Crystal; Space group; System; Functional; Lowest direct Eg^QP (G0W0 from r2SCAN) [eV]; ΔEg (direct minus fundamental, G0W0 from r²SCAN) [eV]; experiment
LiNbO3-type SnZnO₃; -; start: r²SCAN; G₀W₀@r2SCAN; 3.64; 0.00; band gap 3.4 eV
NbBa₂O₃N; #63; -; G₀W₀@r2SCAN; 1.68; 0.00; -
B₁₃C₃N₁₂; #164; start: r²SCAN; G₀W₀@r2SCAN; 2.64; 0.51; -
Rb₅SiO₅H; #12; -; G₀W₀@r2SCAN; 5.64; 0.06; -